## orthorhombic Cu8GeS6
DFT-r2SCAN results
E_hull: 71 meV atom⁻¹
cohesive energy (E_coh): 3.76 eV atom⁻¹
mass per unit volume: 5.40 g/cm^3
experimental value: density = 5.24 g/cm³ (α, experimental density)

## monoclinic CeTl3Br7 (Cm)
r²SCAN+rVV10 results
E_hull: 62 meV atom⁻¹
cohesive energy (E_coh): 3.28 eV atom⁻¹
mass per unit volume: 5.71 g/cm^3
ΔE_f with SOC: -1.254 eV atom⁻¹

## rhombohedral UPa2O7 (R-3m)
DFT-r2SCAN results
E_hull: 7 meV atom⁻¹
cohesive energy (E_coh): 7.60 eV atom⁻¹
mass per unit volume: 9.92 g/cm^3

## hexagonal NaAsO3NH3 (P63)
DFT-r2SCAN results
E_hull: 34 meV atom⁻¹
cohesive energy (E_coh): 3.80 eV atom⁻¹
mass per unit volume: 2.92 g/cm^3

## trigonal AlBaGeH (P3m1)
DFT-r2SCAN results
E_hull: 0.0 meV atom⁻¹
cohesive energy (E_coh): 3.60 eV atom⁻¹
mass per unit volume: 4.59 g/cm^3

## tetragonal PdHgCs2Cl6 (I4/mmm)
r²SCAN+rVV10 results
E_hull: 0.0 meV atom⁻¹
cohesive energy (E_coh): 2.94 eV atom⁻¹
mass per unit volume: 4.51 g/cm^3
ΔE_f with SOC: -1.482 eV atom⁻¹

## orthorhombic NbCa2N3 (Cmc21)
DFT-r2SCAN results
E_hull: 0.0 meV atom⁻¹
cohesive energy (E_coh): 5.57 eV atom⁻¹
mass per unit volume: 3.69 g/cm^3

## orthorhombic Mn2Cu2O7 (Fdd2)
r²SCAN+U results
E_hull: 228 meV atom⁻¹
mass per unit volume: 4.46 g/cm^3

## cubic antiperovskite K3OBr
r²SCAN+rVV10 results
E_hull: 3 meV atom⁻¹
cohesive energy (E_coh): 2.94 eV atom⁻¹
mass per unit volume: 2.59 g/cm^3

## monoclinic C8H6BrN3S (P21/c)
r²SCAN+rVV10 results
E_hull: 304 meV atom⁻¹
cohesive energy (E_coh): 4.93 eV atom⁻¹
mass per unit volume: 1.94 g/cm^3

## monoclinic ZnNaSbS3 (P21/m)
r²SCAN+rVV10 results
E_hull: 97 meV atom⁻¹
cohesive energy (E_coh): 3.24 eV atom⁻¹
mass per unit volume: 3.31 g/cm^3
ΔE_f with SOC: -0.765 eV atom⁻¹

## monoclinic PuPbAgSe3 (P21/m)
r²SCAN+rVV10 results
E_hull: 45 meV atom⁻¹
cohesive energy (E_coh): 4.03 eV atom⁻¹
mass per unit volume: 8.31 g/cm^3
ΔE_f with SOC: -0.959 eV atom⁻¹

## monoclinic GaPbBrCl2 (P21/m)
r²SCAN+rVV10 results
E_hull: 133 meV atom⁻¹
cohesive energy (E_coh): 3.06 eV atom⁻¹
mass per unit volume: 4.38 g/cm^3
ΔE_f with SOC: -0.949 eV atom⁻¹

## triclinic Np2KRb2O7 (P-1)
r²SCAN+U results
E_hull: 31 meV atom⁻¹
mass per unit volume: 6.30 g/cm^3

## RbTlAg2Cl6 (R3)
r²SCAN+rVV10 results
E_hull: 42 meV atom⁻¹
cohesive energy (E_coh): 2.84 eV atom⁻¹
mass per unit volume: 4.47 g/cm^3
ΔE_f with SOC: -1.089 eV atom⁻¹

## orthorhombic PdNa2S2 (Cmc21)
DFT-r2SCAN results
E_hull: 0.0 meV atom⁻¹
cohesive energy (E_coh): 3.43 eV atom⁻¹
mass per unit volume: 3.61 g/cm^3